DFT results

GdAsO (space group Imm2) was studied in r2SCAN, where its magnetic moment equals 0.00 μB/atom.
Within r2SCAN, BaGa4O7 (space group C2/c) is found to have a magnetic moment of 0.00 μB/atom.
Cs2RbRuF6 (space group I4/m) was studied in PBEsol, where its magnetic moment equals 0.10 μB/atom.
When Co0.6Ni0.4 (alloy, Fm-3m) is measured, the saturation moment per atom is 1.33 μB. Co3Ni2 (space group R-3m) was studied in r2SCAN, where its magnetic moment equals 1.38 μB/atom.